r2SCAN meta-GGA predicts that AgCoF6 (P-1, triclinic) has an energy by which FM order is favored over the best competing order of 18 meV per magnetic atom.
r2SCAN meta-GGA gives BaMnRuH6 (Cc, monoclinic) an energy by which FM order is favored over the best competing order of -32.7 meV per magnetic atom.